Computed values

According to PET-OMat-S+D3(BJ) (machine-learned potential), KRbMn2F6 (Fm-3m) (remark: not the ground state) has a conventional cell volume of 618.4 Å³ and a number of atoms in the cell of 40. According to DFT-PBEsol, In₂Al₄AsSb₅ (P3m1) has a conventional cell volume (Z = 1) of 357.6 Å³ and a volume per atom of 29.80 Å³. At the DFT-PBE level, TaNbO₅ (C2/m) shows a conventional cell volume of 394.8 Å³ and a number of atoms in the cell of 28. At the r2SCAN+D3(BJ) level, MgZnSi₂O₆ (C2/c) shows a conventional cell volume of 428.1 Å³, a number of formula units Z of 4 and a volume per atom of 10.70 Å³. At the PET-OMat-S (machine-learned potential) level, HfIrGe₂ (P4/nmm) shows a conventional cell volume (8 atoms) of 138.2 Å³ and a volume per atom of 17.27 Å³. At the MS1 level, TlCaF₃ (Pm3̄m) shows a conventional cell volume of 91.12 Å³, a number of formula units Z of 1 and a volume per atom of 18.22 Å³. According to DFT-PBE, fcc iridium has a conventional cell volume of 57.58 Å³ and a number of atoms in the cell of 4. According to DFT-r2SCAN, SrAc2MoO6 (P21/c) has a conventional cell volume (20 atoms) of 311.8 Å³. At the MACE-MPA-0 (machine-learned potential) level, Pt₄GeSi₃ (Pm) shows a conventional cell volume of 124.6 Å³ and a number of formula units Z of 1. At the r2SCANh level, In₇GaAl₂₄P₃₂ (P4̄3m) shows a conventional cell volume (Z = 1) of 1373 Å³. At the r2SCAN+U level, ZnPt₃O₇ (Pmn2₁) shows a conventional cell volume (Z = 2) of 238.5 Å³ and a volume per atom of 10.84 Å³. At the DFT-r2SCAN level, NdBiO₂Cl₂ (P4mm) shows a conventional cell volume (Z = 1) of 111.9 Å³.